Simulation summary

According to r2SCAN+rVV10, BaMgSbF (P4/nmm, tetragonal) (at 300 K) has a wavenumber below which vibrational modes carry 50% of the heat current of 49 cm⁻¹ and a wavenumber below which vibrational modes carry 90% of the heat current of 114 cm⁻¹.
According to r2SCAN, 8H perovskite NaBa4Ru3O12 (at 600 K) has a wavenumber below which vibrational modes carry 50% of the heat current of 50 cm⁻¹ and a wavenumber below which vibrational modes carry 90% of the heat current of 155 cm⁻¹.
According to r2SCAN, ErCu3O2(SeO3)2Cl (Pmmn, orthorhombic) (at 300 K) has a wavenumber below which vibrational modes carry 50% of the heat current of 71 cm⁻¹ and a wavenumber below which vibrational modes carry 90% of the heat current of 312 cm⁻¹.
According to r2SCAN, Cu2MgO3 (Pmmn) (at 300 K) has a wavenumber below which vibrational modes carry 50% of the heat current of 64 cm⁻¹ and a wavenumber below which vibrational modes carry 90% of the heat current of 225 cm⁻¹.
According to r2SCAN, Na3AlP2 (Ibam, orthorhombic) (at 300 K) has a wavenumber below which vibrational modes carry 50% of the heat current of 70 cm⁻¹ and a wavenumber below which vibrational modes carry 90% of the heat current of 260 cm⁻¹.
At the r2SCAN+rVV10 level, WMoTeSeS2 (P3m1) (at 600 K) shows a wavenumber below which vibrational modes carry 50% of the heat current of 88 cm⁻¹ and a wavenumber below which vibrational modes carry 90% of the heat current of 141 cm⁻¹.
At the r2SCAN level, half-Heusler TiNiGe (F-43m) (at 600 K) shows a wavenumber below which vibrational modes carry 50% of the heat current of 112 cm⁻¹ and a wavenumber below which vibrational modes carry 90% of the heat current of 214 cm⁻¹.
According to r2SCAN, Sr2ZnCoO2Se2 (P3m1, trigonal) (at 600 K) has a wavenumber below which vibrational modes carry 50% of the heat current of 62 cm⁻¹ and a wavenumber below which vibrational modes carry 90% of the heat current of 137 cm⁻¹.
According to r2SCAN, MgZrPt2Bi2 (I-42d) (at 600 K) has a wavenumber below which vibrational modes carry 50% of the heat current of 38 cm⁻¹ and a wavenumber below which vibrational modes carry 90% of the heat current of 72 cm⁻¹.
According to r2SCAN+rVV10, CaY2Te2Se2 (P2/m, monoclinic) (at 300 K) has a wavenumber below which vibrational modes carry 50% of the heat current of 49 cm⁻¹ and a wavenumber below which vibrational modes carry 90% of the heat current of 118 cm⁻¹.
According to r2SCAN, CuZnP2O7 (P-1, triclinic) (at 300 K) has a wavenumber below which vibrational modes carry 50% of the heat current of 59 cm⁻¹ and a wavenumber below which vibrational modes carry 90% of the heat current of 179 cm⁻¹.
At the r2SCAN level, La2ThS5 (Pnma, orthorhombic) (at 600 K) shows a wavenumber below which vibrational modes carry 50% of the heat current of 39 cm⁻¹ and a wavenumber below which vibrational modes carry 90% of the heat current of 102 cm⁻¹.
At the r2SCAN level, RhSnTe (P2_1/c, monoclinic) (at 300 K) shows a wavenumber below which vibrational modes carry 50% of the heat current of 53 cm⁻¹ and a wavenumber below which vibrational modes carry 90% of the heat current of 124 cm⁻¹.
According to r2SCAN, Li2ZnGeSe4 (Pc) (at 600 K) has a wavenumber below which vibrational modes carry 50% of the heat current of 32 cm⁻¹ and a wavenumber below which vibrational modes carry 90% of the heat current of 69 cm⁻¹.
At the r2SCAN level, Sr2InAlO5 (Cmc21) (at 300 K) shows a wavenumber below which vibrational modes carry 50% of the heat current of 64 cm⁻¹ and a wavenumber below which vibrational modes carry 90% of the heat current of 225 cm⁻¹.
At the r2SCAN+U level, brannerite-type MnV2O6 (at 300 K) shows a wavenumber below which vibrational modes carry 50% of the heat current of 109 cm⁻¹ and a wavenumber below which vibrational modes carry 90% of the heat current of 542 cm⁻¹.
According to r2SCAN+U, CaMgNiF6 (P-31c) (at 300 K) has a wavenumber below which vibrational modes carry 50% of the heat current of 71 cm⁻¹ and a wavenumber below which vibrational modes carry 90% of the heat current of 200 cm⁻¹.
According to r2SCAN+U, La2MnO6 (C2/c, monoclinic) (at 600 K) has a wavenumber below which vibrational modes carry 50% of the heat current of 54 cm⁻¹ and a wavenumber below which vibrational modes carry 90% of the heat current of 319 cm⁻¹.
According to r2SCAN+U, Sr2FeAlO6 (P4/mmm, tetragonal) (at 600 K) has a wavenumber below which vibrational modes carry 50% of the heat current of 101 cm⁻¹ and a wavenumber below which vibrational modes carry 90% of the heat current of 377 cm⁻¹.
According to r2SCAN+U, ZnIn2VO6 (P1, triclinic) (at 300 K) has a wavenumber below which vibrational modes carry 50% of the heat current of 52 cm⁻¹ and a wavenumber below which vibrational modes carry 90% of the heat current of 137 cm⁻¹.
At the r2SCAN level, Mg5ZnN4 (Pmmn) (at 600 K) shows a wavenumber below which vibrational modes carry 50% of the heat current of 80 cm⁻¹ and a wavenumber below which vibrational modes carry 90% of the heat current of 331 cm⁻¹.
At the r2SCAN level, antiperovskite Ca3BiN (at 600 K) shows a wavenumber below which vibrational modes carry 50% of the heat current of 69 cm⁻¹ and a wavenumber below which vibrational modes carry 90% of the heat current of 274 cm⁻¹.
At the r2SCAN level, Nd3MnAlS7 (P6_3, hexagonal) (at 300 K) shows a wavenumber below which vibrational modes carry 50% of the heat current of 36 cm⁻¹ and a wavenumber below which vibrational modes carry 90% of the heat current of 76 cm⁻¹.
At the r2SCAN level, trirutile Bi2MgO6 (at 600 K) shows a wavenumber below which vibrational modes carry 50% of the heat current of 59 cm⁻¹ and a wavenumber below which vibrational modes carry 90% of the heat current of 166 cm⁻¹.